First-principles data

Compound; Symmetry; Functional; Remark; Result
Na2MoO3(SeO3); P213; r2SCAN; signs depend on the cell's orientation; piezoelectric strain constant d14 10.3 pC/N
HfP2Se6; No. 146; r2SCAN+rVV10 and r2SCAN; signs depend on the cell's orientation; "piezoelectric strain constant d11 0.2 pC/N; piezoelectric strain constant d14 -2.6 pC/N; piezoelectric strain constant d15 1.4 pC/N; piezoelectric strain constant d22 2.0 pC/N; piezoelectric strain constant d31 0.1 pC/N; piezoelectric strain constant d33 -0.6 pC/N"
CeB4O8H2Cl; No. 9; r2SCAN+U and HSE06; signs depend on the cell's orientation; "piezoelectric strain constant d11 0.7 pC/N; piezoelectric strain constant d12 -0.2 pC/N; piezoelectric strain constant d13 -1.6 pC/N; piezoelectric strain constant d15 3.9 pC/N; piezoelectric strain constant d24 0.2 pC/N; piezoelectric strain constant d26 0.0 pC/N"
BaLa2Se4; I-42d; r2SCAN+rVV10 and r2SCAN; signs depend on the cell's orientation; "piezoelectric strain constant d14 -11.2 pC/N; piezoelectric strain constant d36 -11.0 pC/N"
ordered Ba1.5Sr0.5NF; No. 8; r2SCAN; signs depend on the cell's orientation; "piezoelectric strain constant d31 -19.6 pC/N; piezoelectric strain constant d32 -11.4 pC/N; piezoelectric strain constant d33 34.7 pC/N; piezoelectric strain constant d35 95.3 pC/N"
Sc4MgCaS8; No. 160; r2SCAN; signs depend on the cell's orientation; "piezoelectric strain constant d15 -10.9 pC/N; piezoelectric strain constant d22 4.0 pC/N; piezoelectric strain constant d31 -4.2 pC/N; piezoelectric strain constant d33 9.1 pC/N"
V3CuO8; No. 8; PBEsol+U; signs depend on the cell's orientation; "piezoelectric strain constant d31 -14.0 pC/N; piezoelectric strain constant d32 4.6 pC/N; piezoelectric strain constant d33 17.1 pC/N; piezoelectric strain constant d35 0.1 pC/N"
ScFeSr2O5; No. 36; r2SCAN+U and HSE06; signs depend on the cell's orientation; "piezoelectric strain constant d15 7.5 pC/N; piezoelectric strain constant d24 -4.7 pC/N; piezoelectric strain constant d31 1.5 pC/N; piezoelectric strain constant d32 -6.5 pC/N; piezoelectric strain constant d33 5.5 pC/N"
GaZnAgS3; No. 8; r2SCAN; signs depend on the cell's orientation; "piezoelectric strain constant d31 0.6 pC/N; piezoelectric strain constant d32 -1.0 pC/N; piezoelectric strain constant d33 0.6 pC/N; piezoelectric strain constant d35 4.4 pC/N"
ScAgSeS; No. 160; r2SCAN; signs depend on the cell's orientation; "piezoelectric strain constant d15 29.0 pC/N; piezoelectric strain constant d22 -6.8 pC/N; piezoelectric strain constant d31 2.2 pC/N; piezoelectric strain constant d33 -4.1 pC/N"
LaKSiS4; No. 4; r2SCAN+rVV10 and r2SCAN; signs depend on the cell's orientation; "piezoelectric strain constant d34 -3.4 pC/N; piezoelectric strain constant d36 3.0 pC/N"
MgMo2O10P2; No. 1; r2SCAN+U and HSE06; signs depend on the cell's orientation; "piezoelectric strain constant d11 0.1 pC/N; piezoelectric strain constant d12 0.2 pC/N; piezoelectric strain constant d13 1.1 pC/N; piezoelectric strain constant d14 -0.7 pC/N; piezoelectric strain constant d15 0.7 pC/N; piezoelectric strain constant d16 -2.6 pC/N"
Cu3Cs4F10; No. 5; r2SCAN and HSE06; signs depend on the cell's orientation; "piezoelectric strain constant d14 -0.9 pC/N; piezoelectric strain constant d16 -0.9 pC/N; piezoelectric strain constant d21 -1.5 pC/N; piezoelectric strain constant d22 -1.4 pC/N; piezoelectric strain constant d23 2.3 pC/N; piezoelectric strain constant d25 0.8 pC/N"
Y2AgAuO4; P-6m2; r2SCAN; signs depend on the cell's orientation; piezoelectric strain constant d22 0.6 pC/N
WPtSrO6; No. 149; r2SCAN; signs depend on the cell's orientation; "piezoelectric strain constant d14 6.9 pC/N; piezoelectric strain constant d22 -2.8 pC/N"
MgZnCo4S8; F-43m; r2SCAN; signs depend on the cell's orientation; piezoelectric strain constant d14 -2.6 pC/N
CdBeGe2As4; No. 82; r2SCAN; signs depend on the cell's orientation; "piezoelectric strain constant d14 1.5 pC/N; piezoelectric strain constant d15 0.4 pC/N; piezoelectric strain constant d31 0.9 pC/N; piezoelectric strain constant d36 3.2 pC/N"
Al4CdP4Se; No. 160; r2SCAN; signs depend on the cell's orientation; "piezoelectric strain constant d15 -0.5 pC/N; piezoelectric strain constant d22 -0.4 pC/N; piezoelectric strain constant d31 -0.4 pC/N; piezoelectric strain constant d33 1.0 pC/N"
Li3NbO4; Pmn21; r2SCAN; signs depend on the cell's orientation; "piezoelectric strain constant d15 -3.4 pC/N; piezoelectric strain constant d24 -4.4 pC/N; piezoelectric strain constant d31 -14.6 pC/N; piezoelectric strain constant d32 -14.4 pC/N; piezoelectric strain constant d33 43.0 pC/N"
PN2H; No. 19; r2SCAN; signs depend on the cell's orientation; "piezoelectric strain constant d14 5.3 pC/N; piezoelectric strain constant d25 0.7 pC/N; piezoelectric strain constant d36 -0.9 pC/N"
BaLiB3S6; No. 9; r2SCAN; signs depend on the cell's orientation; "piezoelectric strain constant d31 -1.8 pC/N; piezoelectric strain constant d32 0.3 pC/N; piezoelectric strain constant d33 -1.5 pC/N; piezoelectric strain constant d35 1.8 pC/N"
SrLa2Se4; I-42d; r2SCAN+rVV10 and r2SCAN; signs depend on the cell's orientation; "piezoelectric strain constant d14 -9.7 pC/N; piezoelectric strain constant d36 -8.5 pC/N"
Li2ZnSnS4; Pc; r2SCAN; signs depend on the cell's orientation; "piezoelectric strain constant d31 -0.4 pC/N; piezoelectric strain constant d32 0.4 pC/N; piezoelectric strain constant d33 -0.1 pC/N; piezoelectric strain constant d35 6.0 pC/N"
BaGeTeO6; No. 149; r2SCAN; signs depend on the cell's orientation; "piezoelectric strain constant d14 -2.6 pC/N; piezoelectric strain constant d22 -1.0 pC/N"